Simulation summary

MoBaO4 in Cmcm, no. 63 / DFT (PBEsol) / long-wavelength refractive index (mean over directions) 1.790